compound & space group & theory & result & measured \\
\hline
orthorhombic Pt2PdAgO6 & No. 65 & r2SCAN & hull distance 0.0 meV per atom; atomization energy per atom 4.12 eV per atom; DOS at EF 0.25 per eV per atom; bare electronic specific heat coefficient γ 5.9 mJ/(mol K²); ρ_calc 9.98 g/cm^3; SOC-corrected formation energy -0.596 eV per atom & - \\
trigonal Sr2BaAs2 & No. 164 & r2SCAN+rVV10 & vibrational entropy at 50 K 38.0 J/(mol K); vibrational entropy at 100 K 96.0 J/(mol K); vibrational entropy at 200 K 173.0 J/(mol K); vibrational entropy at 298 K 221.0 J/(mol K); vibrational entropy at 600 K 307.0 J/(mol K); vibrational entropy at 1000 K 370.5 J/(mol K) & - \\
tetragonal Al2Pt2CoCrTi2 & No. 99 & PBEsol+DMFT & electronic heat capacity coefficient 17.032 mJ/(mol K²) & - \\
orthorhombic IrMg4Sr & No. 51 & r2SCAN & hull distance 8 meV per atom; atomization energy per atom 2.88 eV per atom; DOS at EF 0.48 per eV per atom; bare electronic specific heat coefficient γ 6.84 mJ/(mol K²); ρ_calc 4.27 g/cm^3; SOC-corrected formation energy -0.247 eV per atom & - \\
MnGa2O4 & I-4 & r2SCAN+U & isochoric molar heat capacity at 50 K 23.8 J/(mol K); isochoric molar heat capacity at 100 K 57.4 J/(mol K); isochoric molar heat capacity at 200 K 104.3 J/(mol K); isochoric molar heat capacity at 298 K 131.6 J/(mol K); isochoric molar heat capacity at 600 K 161.0 J/(mol K); isochoric molar heat capacity at 1000 K 169.4 J/(mol K) & - \\
BaMg2Ga2 & I4/mmm & r2SCAN & hull distance 0.0 meV per atom; atomization energy per atom 2.62 eV per atom; DOS at EF 0.43 per eV per atom; bare electronic specific heat coefficient γ 5.10 mJ/(mol K²); ρ_calc 4.19 g/cm^3 & - \\
monoclinic Tl2Na5O5 & No. 12 & r2SCAN & hull distance 69 meV per atom; atomization energy per atom 3.19 eV per atom; DOS at EF 0.10 per eV per atom; bare electronic specific heat coefficient γ 2.8 mJ/(mol K²); ρ_calc 5.71 g/cm^3; SOC-corrected formation energy -1.197 eV per atom & - \\
monoclinic Ge3AsP2 & No. 12 & r2SCAN+rVV10, quasi-harmonic to first order, at constant pressure, with the electrons' part, if any & r2SCAN isobaric heat capacity at 300 K 134.4 J/(mol K) & - \\
cubic MnCo3Se4 & No. 215 & r2SCAN & isochoric molar heat capacity at 50 K 59.2 J/(mol K); isochoric molar heat capacity at 100 K 126.4 J/(mol K); isochoric molar heat capacity at 200 K 175.2 J/(mol K); isochoric molar heat capacity at 298 K 188.0 J/(mol K); isochoric molar heat capacity at 600 K 196.8 J/(mol K); isochoric molar heat capacity at 1000 K 198.4 J/(mol K) & - \\
1T-NbSe2 & - & PBEsol+DMFT & electronic heat capacity coefficient 4.773 mJ/(mol K²) & NbSe2 (2H, P63/mmc): Sommerfeld coefficient 18.51 mJ/(mol K²) \\
monoclinic Ga8Ni3Y3 & No. 8 & r2SCAN & hull distance 62 meV per atom; atomization energy per atom 4.10 eV per atom; DOS at EF 0.44 per eV per atom; bare electronic specific heat coefficient γ 14.6 mJ/(mol K²); ρ_calc 6.91 g/cm^3 & - \\
cubic AuNi4Sc & No. 216 & PBEsol+DMFT & electronic heat capacity coefficient 25.206 mJ/(mol K²) & - \\